First-principles data

We ran HSE06 hybrid DFT on the (110) facet of In2 Sb1 Se1 in P4/mmm (film thickness 8.9 Å) (remark: doubtful) and found that its work function is 4.25 eV.
We ran r2SCAN meta-GGA on the (110) surface of YbHg in Pm-3m (13.0 Å film) and found that its work function is 3.33 eV.
When the (110) surface of rock-salt NbC in Fm-3m (ending in NbC over NbC) is calculated with r2SCAN meta-GGA, the work function is 3.79 eV. In the lab, NbC (Fm-3m) shows a work function of 3.8 eV.
We ran HSE06 hybrid DFT on the (110) facet of Cu4 Ni1 Pt5 in P4/mmm (film thickness 3.8 Å) (remark: doubtful) and found that its work function is 5.24 eV.
When the (0001) facet of Co1 Mn2 Sn1 Ti4 in R-3m is calculated with r2SCAN meta-GGA, the work function is 4.35 eV.
When a (101) slab of Ag2 In1 Sr2 (with a thickness of about 9 Å, orientation given in the ordered crystal's own axes) is calculated with rev-vdW-DF2, the work function is 2.79 eV.
We ran r2SCAN meta-GGA on the (331) facet of Re1 Ta2 Tc1 in Fm-3m and found that its work function is 4.30 eV.
When the (100) facet of MgCu2-type YFe2 (outermost layer a half-occupied layer of Fe, subsurface Y) is calculated with r2SCAN meta-GGA, the work function is 3.19 eV.
We ran r2SCAN meta-GGA on the (110) facet of Cu1 O6 Ta2 in P4_2/mnm (outermost layer 3 O, subsurface Cu2Ta4O6) and found that its work function is 6.32 eV.
We ran DFT (PBEsol) on the (10-13) facet of B4 Dy1 Nb1 in P6/mmm and found that its work function is 3.28 eV.
We ran DFT (PBEsol) on the (103) facet of Ca1 In2 La3 in P4/mmm and found that its work function is 3.32 eV.
We ran r2SCAN meta-GGA on the (111) surface of CoN in F-43m (ending in N over Co) and found that its work function is 5.78 eV.
We ran r2SCAN meta-GGA on the (103) facet of Ru1 Sc1 Sn1 in I4/mmm (outermost layer Sc, subsurface Ru) and found that its work function is 3.30 eV.
We ran r2SCAN meta-GGA on the (311) facet of Bi1 Nb6 Sb1 in Fmmm and found that its work function is 3.78 eV.
We ran HSE06 hybrid DFT on the (110) facet of Ru1 Ta4 in I4/m (film thickness 10.2 Å) and found that its work function is 4.06 eV.
When a (110) slab of Co2 Ir3 W1 (ca. 8 Å thick, in the ordered crystal's own setting, outermost Co sites occupied by Ru) is calculated with BEEF-vdW (remark: doubtful), the work function is 4.93 eV.